Calculated properties

When VReRuP (I4̄, no. 82) is calculated with r2SCAN (remark: the magnetic order is undecided), the magnetic moment is 0.00 μB/formula unit.

When Si2BP (I-42d) is calculated with r2SCAN, the magnetic moment is 0.00 μB/formula unit.

We ran r2SCAN+rVV10 on TaCoW₂ (F4̄3m, no. 216) (remark: not the ground state) and found that its magnetic moment is 1.80 μB/formula unit.

When Mg₂NiS₂O₂ (Cmmm, no. 65) is calculated with PBEsol+U (remark: another spin order may be lower), the magnetic moment is 1.56 μB/formula unit.

When La2Cr2Si2C (I4/mmm) is calculated with r2SCAN+rVV10, the magnetic moment is 2.13 μB/formula unit.

When Ni₂Cu₈Al (I4/mmm, no. 139) is calculated with r2SCAN, the magnetic moment is 0.00 μB/formula unit.

We ran r2SCAN on La15YIn4 (P4/mmm) and found that its magnetic moment is 0.00 μB/formula unit.

We ran rev-vdW-DF2 on CuFeSeTe (Pmm2, no. 25) and found that its magnetic moment is 0.00 μB/formula unit.

We ran HSE03 on LaBiRuAlO₆ (R3, no. 146) (remark: another spin order may be lower) and found that its magnetic moment is 1.0 μB/formula unit.

When RhCo₆Pt (P6̄m2, no. 187) is calculated with optB86b-vdW, the magnetic moment is 11.28 μB/formula unit.

We ran MS-B86bl on Cs2VCl5Br (I4mm) (remark: another spin order may be lower) and found that its magnetic moment is 1.00 μB/formula unit.

When CuZnCl₄ (P4̄m2, no. 115) is calculated with PBE+D3 (remark: another spin order may be lower), the magnetic moment is 1.00 μB/formula unit.

When PbBiTe₄ (R3̄m, no. 166) is calculated with r2SCANh, the magnetic moment is 0.00 μB/formula unit.

We ran r2SCAN+U+rVV10 on V₂MoCl₇ (Cc, no. 9) and found that its magnetic moment is 0.00 μB/formula unit.

When Ag₂PdO₂ (Immm, no. 71) is calculated with r2SCAN, the magnetic moment is 0.00 μB/formula unit.

We ran r2SCAN+U on Cs₂FeF₆ (I4/mmm, no. 139) (remark: the magnetic order is undecided) and found that its magnetic moment is 4.00 μB/formula unit.